DFT results

Sb on Ti's site in Pb2ZrTiO6 (space group R3m) (in the growth that favours it most) was studied in r2SCAN with HSE06 band edges, where its formation energy with Fermi level at valence band top (charge +1) equals -2.30 eV.
Sn3Ge3Se5Te (space group P3m1, trigonal) was studied in r2SCAN+rVV10, where its calculated widest gap near the Fermi level equals 0.240 eV and its calculated gap between filled and empty levels equals 0.240 eV.